KIn3I4 [Cmmm] was studied in CAM-B3LYP, where its calculated band gap equals 4.32 eV.